First-principles data

ordered Cd0.2Hg0.8Se0.2Te0.8 (Imm2) (-1% biaxial strain in the (001) plane) was studied in r²SCAN, where its longest distance from Cd to its first shell of neighbours equals 2.847 Å and its strain normal to the (001) plane equals 1.392 %.